With r2SCAN+rVV10, we obtain for orthorhombic BiBr2F [Immm] (remark: without LO-TO splitting) a maximum zone-center phonon frequency (no LO-TO splitting) of 194 cm-1.